In4 O12 Sn3 (space group P1, no. 1) by DFT-r2SCAN (remark: signs depend on the cell's orientation) => second-order non-linear optical coefficient d22 1.37 pm/V, second-order non-linear optical coefficient d12 1.01 pm/V, second-order non-linear optical coefficient d33 0.55 pm/V, second-order non-linear optical coefficient d14 -0.32 pm/V, second-order non-linear optical coefficient d31 0.20 pm/V, second-order non-linear optical coefficient d16 0.17 pm/V
LiSbF6 (space group Fm-3m) by SevenNet-l3i5 (machine-learned potential) (remark: without LO-TO splitting) => highest optical phonon frequency at Γ 627 cm⁻¹
Cs2 Cu1 K3 Sb2 (space group R-3m, no. 166) by r²SCAN+rVV10 => electron eff. mass (ab plane) 0.29 m_0, c-axis electron effective mass 0.20 m_0
La5 O1 Si3 (space group P63/mcm, no. 193) by DFT-r2SCAN => average net Bader charge per La atom 1.41 e, average net Bader charge per Si atom -1.88 e, average net Bader charge per O atom -1.43 e
C1 Ge3 Si6 (space group Cm, no. 8), uniaxial strain ∥ [001]: -3% by DFT-PBEsol => lowest zone-center optical phonon frequency (negative if imaginary) 90.30 cm⁻¹
Ca1 O8 Si3 Zn1 (space group P-1, no. 2) by DFT-HSE06 => high-frequency dielectric constant 2.55, n 1.60, optical birefringence 0.025, reflectance R (hν < Eg) 0.053, electronic contribution to the polarizability 13.7 Å³ per formula unit
Bi1 La4 Sb1 Se2 (space group P2/m, no. 10) by r²SCAN+rVV10 => elastic modulus c11 106 GPa, elastic modulus c12 34.2 GPa, elastic modulus c13 48.9 GPa, elastic modulus c22 110 GPa, elastic modulus c23 50.0 GPa, elastic modulus c33 93.4 GPa
In1 Mn2 Ti3 (space group P4/mmm, no. 123) by DFT-r2SCAN => In NQCC (absolute value) 47.9 MHz, highest NQR transition frequency for In 7.98 MHz
InGaO3(11-20)/indium nitride (11-20) junction by r²SCAN+rVV10 => work of separation W_sep 2.73 J m⁻², d_min (film–substrate) 1.92 angstrom, interface dipole barrier -0.10 eV
B1 Mg2 (space group P-3m1, no. 164) by DFT-HSE06 => calculated band gap 0.00 eV
Ca1 O6 Ru2 (space group Pnma, no. 62), T = 600 K by DFT-r2SCAN => κL along a in a single 100 nm grain 2.7 W/m-K, lattice thermal conductivity along the b axis within a single 100 nm grain 4.3 W/m-K, c-axis lattice thermal conductivity of a single 100 nm grain 2.6 W/m-K
C1 S2 Se3 Y6 (space group C2/m, no. 12) by DFT-r2SCAN => bulk modulus 90 GPa